First-principles data

formula  symmetry  system  theory  remark  result
CoRhZrTe6  Cm  -  PET-MAD, harmonic, on a structure that the potential relaxed and DFT didn't  -  lowest optical phonon at Γ (negative if imaginary) by a learned potential 55 cm⁻¹; highest phonon at Γ without the LO shift by a learned potential 229 cm⁻¹; lowest phonon among the waves that double the cell (negative if imaginary) by a learned potential 18 cm⁻¹; most imaginary phonon (negative, or 0 if there is none) by a learned potential 0 cm⁻¹; top of the phonon spectrum by a learned potential 230 cm⁻¹; mean phonon frequency by a learned potential 130 cm⁻¹
CePH  P63/mmc, No. 194  -  r²SCAN  -  field gradient Vzz (P) 0.80 ×10²¹ V/m²; field gradient's asymmetry (P) 0.00; field gradient Vzz (H) -0.48 ×10²¹ V/m²; field gradient's asymmetry (H) 0.00; quadrupole coupling size (H) 0.033 MHz; highest NQR line (H) 0.025 MHz
Fe6Al5  C2/m  -  r²SCAN  -  states at the Fermi level per eV per atom of its element (Fe 3d) 0.50; states at the Fermi level per eV per atom of its element (Al 3p) 0.17
TiNiRuIr  Pmmm, No. 47  -  r²SCAN  -  colour CIELAB (L*) 85; colour CIELAB (a*) -2; colour CIELAB (b*) -1; colour CIELAB (C*) 3
Sc5CrRu6  Immm, No. 71  -  r²SCAN  -  plasma frequency 5.03 eV; rms Fermi velocity 5.19 ×10⁵ m/s; resistivity times mean free path 11.5 ×10⁻¹⁶ Ω m²; lowest plasma frequency 4.73 eV; highest plasma frequency 5.50 eV; resistivity times mean free path along best axis 9.71 ×10⁻¹⁶ Ω m²
infinite-layer BaCuO2  -  -  PBEsol+DMFT  -  largest lasting moment of a d shell in the paramagnet 0.086 μB; largest instantaneous moment of a d shell 0.675 μB; mass enhancement of the quasiparticles 1.215
MnTi2GeO6  P-3  -  r²SCAN+U  -  volume 12.8 Å³ per atom
Na2Mg3H8  C2/m, No. 12  -  r²SCAN  -  field gradient Vzz (Na) -0.39 ×10²¹ V/m²; field gradient's asymmetry (Na) 0.02; quadrupole coupling size (Na) 0.987 MHz; highest NQR line (Na) 0.494 MHz
monoclinic HfO2  P21/c, No. 14  substitutional Lu impurity at the Hf site complexed with a substitutional Y impurity at the Hf site  PBE0  the host may rearrange around Lu_Hf–Y_Hf(+2); the host may rearrange around Y_Hf(+1)  binding energy (positive if they attract) (Lu_Hf(+1) + Y_Hf(+1) → Lu_Hf–Y_Hf(+2)) 1.13 eV
LaRu2GeP  I4mm  -  HSEsol  -  density of states within about 0.4 eV of the Fermi level 0.323 states/eV per atom
Y3Cu3Sb4  I-43d  -  r²SCAN  -  rms displacement along one axis at 298 K (Y) 0.090 Å; rms displacement along one axis at 298 K (Cu) 0.088 Å; rms displacement along one axis at 298 K (Sb) 0.076 Å
C10H10N2O4  P-1, No. 2  -  r²SCAN+rVV10  -  hole mass (at 14° from [1−10]) 8.0 m_e; hole mass (at 14° from the normal to the ab plane) 16 m_e; hole mass (at 8° from [110]) 19 m_e